Calculations on Cs4RbTlBi2 [P-6m2] with HSE06 hybrid DFT yield a calculated band-gap energy of 0.00 eV.
Calculations on Cs2GeCl5Br [I4mm] with DSH yield a calculated band-gap energy of 5.16 eV.
Calculations on ordered Hf0.8Zr0.2S0.2Se1.8 [P3m1] with sX-LDA yield a calculated band-gap energy of 0.76 eV.
With HSE06 hybrid DFT, we obtain for Rb2NiBr5 [I4mm] a calculated band-gap energy of 0.73 eV.
Calculations on LiCdInSe3 [Cm] with HSE06 hybrid DFT yield a calculated band-gap energy of 2.04 eV.
Calculations on NaNCO [Cmcm] with GW (G0W0 from r²SCAN) yield a calculated band-gap energy of 8.21 eV.
Calculations on K2VF6 [C2/m] with r²SCAN+U yield a calculated band-gap energy of 1.33 eV.
With HSEsol, we obtain for Cd2ZnSe2Te [P3m1] a calculated band-gap energy of 1.33 eV.
With optPBE-vdW, we obtain for Pb3Ge12Si [R3m] a calculated band-gap energy of 0.00 eV.
Calculations on PbVOBr4 [C2] with HSE06 hybrid DFT yield a calculated band-gap energy of 2.67 eV.
Calculations on GaAl4As3Bi2 [R3m] with r²SCAN+SOC yield a calculated band-gap energy of 0.00 eV.
Calculations on La4Pt [P2/m] with HISS (remark: doubtful: it relaxed to a cell whose proportions differ from the given one's by over 8%) yield a calculated band-gap energy of 0.00 eV.
With HISS+SOC, we obtain for In2Ga3P2Bi3 [R3m] a calculated band-gap energy of 0.00 eV.
Calculations on A15 V3Au with BEEF-vdW yield a calculated band-gap energy of 0.00 eV. Experiment gives it a band gap of 0 eV (A15, a metal, no gap).
With DFT (PBEsol), we obtain for Mg2ZnSnSe4 [Pmm2] a calculated band-gap energy of 0.00 eV.
With r2SCAN meta-GGA, we obtain for Ca2Fe5B4 [Fmmm] a calculated band-gap energy of 0.00 eV.
With HSE06 hybrid DFT, we obtain for RbNaInCl3 [P21/m] a calculated band-gap energy of 4.06 eV.
With r2SCAN meta-GGA, we obtain for Ba5Au4 [P21/c] a calculated band-gap energy of 0.00 eV.
Calculations on scheelite-type barium molybdate (on the r2SCAN structure) with r²SCAN0 yield a calculated band-gap energy of 6.65 eV. In experiments on it, the optical gap is 4.5 eV (scheelite, powder, ball-milled 5 h at 500 rpm, crystallite size 24 nm, UV-Vis absorption).
With HSE06+D3, we obtain for LuCuS2 [P3m1] a calculated band-gap energy of 2.38 eV.
Calculations on PdNb2O6 [C2/m] with TASK (remark: doubtful: a missing or small moment may come from starting with too little spin, or none) yield a calculated band-gap energy of 0.46 eV.
With HSE06 hybrid DFT, we obtain for Al2CrS4 [I-4] a calculated band-gap energy of 2.51 eV.
Calculations on Hf3Ni [Cmcm] with r2SCAN meta-GGA yield a calculated band-gap energy of 0.00 eV.
With HSE06 hybrid DFT, we obtain for Sr2Ca4TeSeS4 [C2] a calculated band-gap energy of 2.87 eV.
With r²SCAN+rVV10, we obtain for iron ditelluride (FeTe2) [Pa-3] a calculated band-gap energy of 0.00 eV. Measurements on FeTe2 (marcasite, Pnnm) find a band gap of 0.92 eV (polycrystal, thermal gap, from data above 600 K).
With HSE06 hybrid DFT, we obtain for monazite praseodymium phosphate (remark: 4f levels left out) a calculated band-gap energy of 7.49 eV.
Calculations on MgCu2Au [Pmmn] with r2SCAN meta-GGA yield a calculated band-gap energy of 0.00 eV.
With HSE06 hybrid DFT, we obtain for Cs2HgGeSe4 [I-42m] (-3.6% uniaxial strain along [110]) a calculated band-gap energy of 2.52 eV.
With HSE06 hybrid DFT, we obtain for CaInBi [Pnma] a calculated band-gap energy of 0.00 eV.
With CAM-B3LYP, we obtain for AlB3N4 [P-43m] a calculated band-gap energy of 8.37 eV.
With r2SCAN meta-GGA, we obtain for CuGaMoO5 [Pbca] a calculated band-gap energy of 1.44 eV.
Calculations on AgAlSTe [Cc] with HSE06 hybrid DFT yield a calculated band-gap energy of 2.41 eV.